Calculated properties

Compound & Symmetry & System & Method & Result \\
\hline
Cd3HgSb3As2P3 & P21 & - & AMSET without the carriers' screening of phonons (r2SCAN's bands fitted to HSE06's, with spin-orbit coupling) & AMSET thermopower at n = 10¹⁹ cm⁻³ and T = 600 K -211 μV K⁻¹; intrinsic electron–polar-phonon scattering rate at 600 K 27.6 per ps; POP share of the total electron scattering rate at 600 K (pure crystal) 92 % \\
cinnabar-type HgSe & P3221 & temperature: 600, bands: hse06, carriers: electrons, doping: 19 & AMSET without the carriers' screening of phonons (r2SCAN's bands fitted to HSE06's, with spin-orbit coupling) & AMSET thermopower at n = 10¹⁹ cm⁻³ and T = 600 K -298 μV K⁻¹; AMSET power factor at 600 K and optimal electron doping 6.8 μW/(cm K²); maximum n-type power factor along the best axis at 600 K (AMSET) 8.0 μW/(cm K²); n-type power factor anisotropy at 600 K (AMSET, best-axis peak over worst-axis value at the same doping) 1.3; maximum n-type thermoelectric figure of merit at 600 K for an assumed κL 0.29 \\
SbAsTe3 & Pnma & - & AMSET without the carriers' screening of phonons (r2SCAN's bands fitted to HSE06's, with spin-orbit coupling) & AMSET thermopower at n = 10¹⁹ cm⁻³ and T = 600 K -260 μV K⁻¹; intrinsic electron–polar-phonon scattering rate at 600 K 54.9 per ps; POP share of the total electron scattering rate at 600 K (pure crystal) 91 %; σ (AMSET, ne = 10¹⁹ cm⁻³, T = 600 K) 230 S/cm \\